monoclinic Ga₂MoO₆ in C2 | DFT (r2SCAN) | cell volume 1548 Å³ | number of formula units Z 16
orthorhombic KLi₂F₃ in Immm | DFT (PBEsol) | cell volume 137.3 Å³ | number of formula units Z 2 | volume per atom 11.44 Å³
monoclinic ZnAl₃ZrN₅ in P2₁ | DFT (r2SCAN) | cell volume (Z = 2) 231.8 Å³
rhombohedral BaNiGa₂ in R-3m | DFT (PBEsol) | cell volume (hexagonal axes, 12 atoms) 263.2 Å³
tetragonal GaRh₃ in I4/mmm | r2SCAN+rVV10 | cell volume (8 atoms) 109.5 Å³
monoclinic V₂O in P2₁/c | DFT (r2SCAN) | cell volume 127.1 Å³ | number of atoms in the cell 12
TaNb3B4O16 in P-4m2 | hybrid DFT (HSE06) | cell volume 210.7 Å³ | number of formula units Z 1
orthorhombic CaPtP₂O₇ in Imma | DFT (r2SCAN) | cell volume (Z = 4) 557.9 Å³
TiNbAs in Pnma | DFT (r2SCAN) | cell volume 200.2 Å³ | number of atoms in the cell 12
cubic ZrFeRh₄ in F-43m | DFT (r2SCAN) | cell volume (24 atoms) 373.9 Å³
cubic Pb₄Al₆O₁₂Te in I-43m | hybrid DFT (HSE06) | cell volume 834.2 Å³ | number of formula units Z 2 | volume per atom 18.14 Å³
orthorhombic V₂FePt₃ in Cmmm | DFT (r2SCAN) | cell volume (12 atoms) 170.8 Å³
tetragonal MoRu₄Al₃ in P4/mmm | hybrid DFT (HSE06) | cell volume 107.7 Å³ | number of formula units Z 1 | volume per atom 13.46 Å³
hexagonal ThTe (thorium monotelluride) in P-6m2 | r2SCAN+rVV10 | cell volume (Z = 1) 63.04 Å³
monoclinic Sc₅Ni in C2/m | DFT (r2SCAN) | cell volume 261.9 Å³ | number of atoms in the cell 12 | volume per atom 21.82 Å³
tetragonal Ce₂MoO₆ in I-42m | PET-OMat-S (machine-learned potential) | cell volume 289.8 Å³ | number of atoms in the cell 18
3R-calcium disilicide | AM05 | cell volume (hexagonal axes, Z = 3) 197.5 Å³ | volume per atom 21.95 Å³
orthorhombic CoZnAl₂ in Cmcm | r2SCAN+rVV10 | cell volume 214.9 Å³ | number of formula units Z 4
orthorhombic CsAgThS₃ in Cmcm | r2SCAN+rVV10 | cell volume (Z = 4) 680.4 Å³
rhombohedral Li₃LuO₃ in R-3 | HSEsol | cell volume (hexagonal axes) 430.5 Å³ | number of atoms in the cell 42 | volume per atom 10.25 Å³
HgZnO2 in R-3m | hybrid DFT (HSE06) | cell volume (hexagonal axes) 164.0 Å³ | number of formula units Z 3
orthorhombic CdPbAs₂ in Ama2 | WC | cell volume 940.3 Å³ | number of formula units Z 8
monoclinic Na₄ZnFeO₆ in C2 | r2SCAN+U | cell volume 258.7 Å³ | number of atoms in the cell 24 | volume per atom 10.78 Å³
tetragonal Hf₅Ru in P4/mmm | DFT (r2SCAN) | cell volume (6 atoms) 122.3 Å³ | volume per atom 20.39 Å³